Calculated properties

compound  space group  method  result
yttrium tantalum oxide Y$_6$TaO$_{12}$  R$\bar{3}$, No. 148  r2SCAN meta-GGA  bulk modulus at 0 K 157 GPa; bulk modulus at 300 K 154 GPa; heat capacity at constant pressure at 300 K 395 J/(mol K); specific heat at 300 K 0.436 J/(g K); electrons part of heat capacity 4 J/(mol K)
lanthanum zinc oxide La$_2$ZnO$_4$  Pnma, No. 62  r2SCAN meta-GGA  bulk modulus at 0 K 92 GPa; bulk modulus at 300 K 93 GPa; heat capacity at constant pressure at 300 K 149.1 J/(mol K); specific heat at 300 K 0.365 J/(g K)